hexagonal diamond elemental silicon [P6<sub>3</sub>/mmc] / SevenNet-0 (machine-learned potential) / cell volume 82.05 Å³ / number of atoms in the cell 4 / volume per atom 20.51 Å³
Pt-Pd-Ga compound Pt<sub>4</sub>Pd<sub>4</sub>Ga [I4/mmm] / r²SCAN / cell volume (18 atoms) 267.9 Å³